DFT results

| Formula | Space group | Functional | Result |
|---|---|---|---|
| monoclinic Ba2In2Bi3 | C2/m | DFT-r2SCAN | unit cell volume 1074 Å³; number of formula units Z 4; volume per atom 38.34 Å³ |
| hexagonal Sc6ZnTe2 | P-62m | DFT (LDA) | unit-cell volume 186.6 Å³; number of atoms in the cell 9 |